DFT results

r2SCAN+rVV10 gives RuZnSb6 (ruthenium zinc antimonide) (space group C2/m, #12) a number of electrons in occupied 5p states per Sb atom of 3.3 and a DOS-weighted average of E − EF over occupied Sb 5p states of -3.12 eV. r2SCAN+rVV10 gives a film of TaC(100) (Fm-3m) on AlF3(01-12) (R-3c) a shortest distance across the interface of 2.26 angstrom and an interface dipole barrier of -0.561 eV. HSE06 gives Y2AgGe (yttrium silver germanide) (space group Amm2, #38) a volume of 24.3 Å^3/atom. HISS gives V6NiP (space group P3) a calculated bandgap energy of 0.00 eV. r²SCAN predicts that YCu2Ge2 (yttrium copper germanide) (space group P4/nmm, #129) has a R(450 nm) of 53 %, a R(550 nm) of 52 %, a R(633 nm) of 52 % and a R(650 nm) of 52 %. HSE06 gives Al2GeS (space group I-42d) a calculated minimum direct band gap of 2.14 eV and a calculated SOC-corrected band gap of 1.76 eV. r²SCAN gives zinc(II) fluoride (space group Pbcn, #60) (calculated at 300 K) a cubic-to-harmonic force ratio in percent at classical thermal displacements of 21, a Γ_4ph as a percentage of Γ_total for heat-carrying phonons of 8 and a Wigner coherence term as a percentage of total κL of 11. r²SCAN gives a (10-1)-oriented double perovskite Sr2YIrO6 surface (space group P21/c, #14) (O-terminated, with O and O beneath) a surface formation energy of 1.39 J/m2. r2SCAN+rVV10 with HSE06 band edges gives the BeTe(110) (F-43m)/CuInS2(110) (I-42d) interface a valence band discontinuity ΔEv (positive if higher in BeTe) of 0.53 eV. r²SCAN predicts that Co2Ta9Se6 (cobalt tantalum selenide) (space group P-62m, #189) (remark: metallic, and in good metals electrons carry most of the heat) has a B/G of 2.08, a speed of longitudinal sound waves of 4.11 km/s, a sound velocity vT (shear mode) of 2.22 km/s, an average sound speed v_avg of 2.48 km/s, a Debye temperature (ΘD) of 277 K and a glass limit of κ_lat of 0.67 W m-1 K-1. r²SCAN gives Ti5IrZn2 intermetallic (space group I4/mmm, #139) a second-order elastic constant C11 of 249 GPa, a second-order elastic constant C12 of 85.7 GPa, a second-order elastic constant C13 of 116 GPa, a second-order elastic constant C33 of 172 GPa, a second-order elastic constant C44 of 79.6 GPa and a second-order elastic constant C66 of 42.7 GPa. r²SCAN predicts that MgZnSnAl2 intermetallic (space group I4mm, #107) has a crystal density of 4.259 g/cm³, a mean nearest-neighbor separation of 2.651 angstrom, a lattice parameter along the a axis of 4.184 angstrom, a unit cell dimension c of 11.69 angstrom and an average nearest-neighbor distance at the 5-coordinate Sn site of 2.748 angstrom.